Task: estimate the PET-MAD-S 1.6+D3(BJ) (machine-learned potential) result for BTe [P3̄m1, #164].
Answer: lowest ω_opt(Γ) (< 0 if imaginary) 92.37 1/cm

Task: estimate the DFT-PBEsol result for CsNaMg₂P₂ [P4mm, #99].
Answer: lowest ω_opt(Γ) (< 0 if imaginary) 69.66 1/cm

Task: estimate the DFT-HSE06 result for PdAgC₂ [P6₃/mmc, #194].
Answer: lowest ω_opt(Γ) (< 0 if imaginary) 33.08 1/cm

Q: What does DFT-HSE06 give for Rh2AgGe [P4/mmm]?
A: The lowest ω_opt(Γ) (< 0 if imaginary) is 57.31 1/cm.

Task: estimate the DFT-PBEsol result for Pb₂CdS₃ [Immm, #71].
Answer: lowest ω_opt(Γ) (< 0 if imaginary) -28.90 1/cm

Q: What does DFT-PBEsol give for AuLi [I4₁/amd, #141]?
A: The lowest ω_opt(Γ) (< 0 if imaginary) is 86.07 1/cm.

Q: What does DFT-PBEsol give for Na₃SeO₄H [P4̄3m, #215]?
A: The lowest ω_opt(Γ) (< 0 if imaginary) is 127.4 1/cm, the direction-averaged optical dielectric constant is 3.064, the directionally averaged long-wavelength refractive index is 1.750 and the linear birefringence (e-ray index minus o-ray index) is 0.000.

Q: What does PET-OMat-S (machine-learned potential) give for Y₂PtCu [Amm2, #38]?
A: The lowest ω_opt(Γ) (< 0 if imaginary) is 94.68 1/cm.

Task: estimate the DFT-r2SCAN result for ilmenite-type MnNiO₃ (-1% isotropic strain within the (0001) plane).
Answer: lowest ω_opt(Γ) (< 0 if imaginary) 198.8 1/cm

Task: estimate the DFT-PBEsol result for GaAl3AsSb3 [R3m].
Answer: lowest ω_opt(Γ) (< 0 if imaginary) 39.16 1/cm

Q: What does PET-OMat-S (machine-learned potential) give for Al₄SnSiTe₂ [I4̄, #82]?
A: The lowest ω_opt(Γ) (< 0 if imaginary) is 62.60 1/cm.

Task: estimate the DFT-PBEsol result for In₄Al₂P₃Sb₃ [P3m1, #156] (-0.8% [112̄0] uniaxial strain).
Answer: lowest ω_opt(Γ) (< 0 if imaginary) 25.79 1/cm

Q: What does EAM (force field) give for Pt2Al [Cmc21] (remark: doubtful: it relaxed to a cell whose proportions differ from the given one's by over 8%)?
A: The lowest ω_opt(Γ) (< 0 if imaginary) is 47.08 1/cm.

Task: estimate the DFT-PBEsol result for NbTiC₂ [Pmmn, #59].
Answer: lowest ω_opt(Γ) (< 0 if imaginary) 177.6 1/cm, λ_ep 0.553 and conduction-electron mean free path at 300 K 5.954 nm

Q: What does DFT-r2SCAN give for MgAg₂Al₂ [C2/m, #12] (+3.6% isotropic strain within the (001) plane)?
A: The lowest ω_opt(Γ) (< 0 if imaginary) is 66.33 1/cm.

Task: estimate the rev-vdW-DF2 result for InLuZn [P6̄2m, #189] (remark: doubtful: the pseudopotential, basis or grid may have caused an error).
Answer: lowest ω_opt(Γ) (< 0 if imaginary) -66.86 1/cm